{"formula": "ordered MnIn0.5Ga0.5", "sg": "P4/mmm, tetragonal", "xc": "GGA-PBEsol", "min. optical phonon freq. at Γ (imag. as negative) [cm-1]": 105.6}
{"formula": "HfTi2SiC4", "sg": "P3m1", "case": "+1.6% biaxial strain in the (0001) plane", "xc": "r²SCAN+D3(BJ)-ATM", "min. optical phonon freq. at Γ (imag. as negative) [cm-1]": 85.24}
{"formula": "L12 Fe3Pt", "case": "+2.4% biaxial strain in the (110) plane", "xc": "HSE", "min. optical phonon freq. at Γ (imag. as negative) [cm-1]": 89.39}
{"formula": "ordered TlGaS0.5Te1.5", "sg": "P3m1, trigonal", "xc": "rVV10", "min. optical phonon freq. at Γ (imag. as negative) [cm-1]": 14.66}
{"formula": "ordered CsGeBr0.5Cl2.5", "sg": "Cm, monoclinic", "xc": "GGA-PBEsol", "min. optical phonon freq. at Γ (imag. as negative) [cm-1]": -87.75, "average high-frequency dielectric constant": 3.916, "zero-frequency electronic refractive index (directional average)": 1.979}
{"formula": "Nb3SeS5", "sg": "R3, rhombohedral", "xc": "r²SCAN+D3(BJ)", "min. optical phonon freq. at Γ (imag. as negative) [cm-1]": 104.1}
{"formula": "WZrTi2N4", "sg": "Pmm2, orthorhombic", "xc": "GGA-PBEsol", "min. optical phonon freq. at Γ (imag. as negative) [cm-1]": 160.5, "EPC constant λ": 0.421, "electronic mean free path at T = 300 K [nm]": 4.646}
{"formula": "ordered CdS0.75Se0.25", "sg": "Pmm2, orthorhombic", "xc": "GGA-PBEsol", "min. optical phonon freq. at Γ (imag. as negative) [cm-1]": 40.62}
{"formula": "SrMgAu2", "sg": "P4/mmm, tetragonal", "xc": "HSE", "min. optical phonon freq. at Γ (imag. as negative) [cm-1]": 53.21}
{"formula": "Cd2ZnTe3", "sg": "Cmc2_1, orthorhombic", "xc": "r²SCAN", "min. optical phonon freq. at Γ (imag. as negative) [cm-1]": 26.82, "lattice thermal conductivity at 300 K, averaged over x, y and z [W/mK]": 3.835, "isotopically pure lattice thermal conductivity κ_pure at 300 K, averaged over x, y and z [W/mK]": 3.887}
{"formula": "MgPtPdGe", "sg": "Pmmm, orthorhombic", "xc": "GGA-PBEsol", "min. optical phonon freq. at Γ (imag. as negative) [cm-1]": 63.53}
{"formula": "PbTe3", "sg": "P4/mmm, tetragonal", "case": "on the lattice of SnTe3", "xc": "GGA-PBEsol", "min. optical phonon freq. at Γ (imag. as negative) [cm-1]": 31.64}